DFT results

DFT-r2SCAN gives Na₃NpZr₂S₆ (C2/m) a sizes of spin moments (with spin-orbit coupling, Np) of 3.34 μB.
DFT-r2SCAN gives VWP₂ (Pmc2₁) a sizes of spin moments (with spin-orbit coupling, V) of 0.50 μB.
r2SCAN+rVV10 predicts that NaGdPo₂ (R-3m) has a sizes of spin moments (with spin-orbit coupling, Gd) of 7.01 μB.
r2SCAN+rVV10 gives Na₃La₂UTe₆ (C2/m) a sizes of spin moments (with spin-orbit coupling, U) of 2.64 μB.
DFT-r2SCAN gives HfVGe (I4/mmm) a sizes of spin moments (with spin-orbit coupling, V) of 1.14 μB.
r2SCAN+U predicts that Cr₂Ti₃Sb(PO₄)₆ (P1) has a sizes of spin moments (with spin-orbit coupling, Cr) of 3.19 μB and a net spin moment (with spin-orbit coupling) of 7.00 μB per formula unit.
DFT-r2SCAN gives FeAlAm₃S₇ (P6₃) a sizes of spin moments (with spin-orbit coupling, Fe) of 3.61 μB, a sizes of spin moments (with spin-orbit coupling, Am) of 5.77 μB and a net spin moment (with spin-orbit coupling) of 13.54 μB per formula unit.
r2SCAN+rVV10 gives Na₂CeAcSe₄ (P2/m) a sizes of spin moments (with spin-orbit coupling, Ce) of 1.01 μB.